Calculated properties

| crystal | symmetry | functional | calculated minimum direct energy gap [eV] |
|---|---|---|---|
| Ag2PdF3Br | Amm2 | HSE06 | 2.180 |
| Cd2Hg3S4Se | Imm2 | HSE06 | 0.886 |